Computed values

Formula & Space group & Theory & Result \\
\hline
Tl$_{2}$IBr & P4/mmm, #123 & r2SCAN+rVV10 & mean Bader basin volume V$_{Bader}$ of Tl 33.6 Å³; mean Bader basin volume V$_{Bader}$ of I 47.9 Å³; mean Bader basin volume V$_{Bader}$ of Br 42.0 Å³ \\
C6H4BF3O2 & P-1 & r2SCAN+rVV10 & mean Bader basin volume V$_{Bader}$ of C 9.6 Å³; mean Bader basin volume V$_{Bader}$ of H 3.9 Å³; mean Bader basin volume V$_{Bader}$ of B 2.1 Å³; mean Bader basin volume V$_{Bader}$ of O 18.6 Å³; mean Bader basin volume V$_{Bader}$ of F 14.9 Å³ \\
CsNd2Ag3Te5 & Cmcm & r2SCAN+rVV10 & mean Bader basin volume V$_{Bader}$ of Cs 36.9 Å³; mean Bader basin volume V$_{Bader}$ of Ag 23.2 Å³; mean Bader basin volume V$_{Bader}$ of Nd 21.0 Å³; mean Bader basin volume V$_{Bader}$ of Te 40.4 Å³ \\
Sr$_{3}$Rh$_{7}$P$_{2}$ & R$\bar{3}$m, #166 & r2SCAN & mean Bader basin volume V$_{Bader}$ of Sr 17.6 Å³; mean Bader basin volume V$_{Bader}$ of Rh 20.1 Å³; mean Bader basin volume V$_{Bader}$ of P 12.2 Å³ \\
Ba$_{4}$PdPt$_{3}$ & Pmm2, #25 & r2SCAN & mean Bader basin volume V$_{Bader}$ of Ba 27.6 Å³; mean Bader basin volume V$_{Bader}$ of Pd 30.3 Å³; mean Bader basin volume V$_{Bader}$ of Pt 32.6 Å³ \\
GaPO$_{3}$Se & P1, #1 & r2SCAN & mean Bader basin volume V$_{Bader}$ of Ga 10.9 Å³; mean Bader basin volume V$_{Bader}$ of P 5.5 Å³; mean Bader basin volume V$_{Bader}$ of O 17.5 Å³; mean Bader basin volume V$_{Bader}$ of Se 36.9 Å³ \\
MnCu4Zn & P4/mmm & r2SCAN & mean Bader basin volume V$_{Bader}$ of Mn 11.4 Å³; mean Bader basin volume V$_{Bader}$ of Cu 12.7 Å³; mean Bader basin volume V$_{Bader}$ of Zn 12.0 Å³ \\
LiCuAu2 & P4/mmm & r2SCAN & mean Bader basin volume V$_{Bader}$ of Li 3.1 Å³; mean Bader basin volume V$_{Bader}$ of Cu 11.9 Å³; mean Bader basin volume V$_{Bader}$ of Au 21.5 Å³ \\
Ba$_{4}$Pd$_{3}$ThO$_{12}$ & R$\bar{3}$m, #166 & r2SCAN & mean Bader basin volume V$_{Bader}$ of Ba 23.7 Å³; mean Bader basin volume V$_{Bader}$ of Pd 10.6 Å³; mean Bader basin volume V$_{Bader}$ of Th 16.8 Å³; mean Bader basin volume V$_{Bader}$ of O 13.4 Å³ \\
BaMgAuZn$_{2}$ & Imm2, #44 & r2SCAN & mean Bader basin volume V$_{Bader}$ of Ba 27.1 Å³; mean Bader basin volume V$_{Bader}$ of Mg 8.5 Å³; mean Bader basin volume V$_{Bader}$ of Au 33.8 Å³; mean Bader basin volume V$_{Bader}$ of Zn 24.4 Å³ \\
CoNi$_{3}$ & I4/mmm, #139 & r2SCAN & mean Bader basin volume V$_{Bader}$ of Co 10.3 Å³; mean Bader basin volume V$_{Bader}$ of Ni 10.6 Å³ \\
CsBe$_{2}$GaCl$_{6}$ & C2/c, #15 & r2SCAN+rVV10 & mean Bader basin volume V$_{Bader}$ of Cs 38.1 Å³; mean Bader basin volume V$_{Bader}$ of Be 2.1 Å³; mean Bader basin volume V$_{Bader}$ of Ga 24.1 Å³; mean Bader basin volume V$_{Bader}$ of Cl 35.1 Å³ \\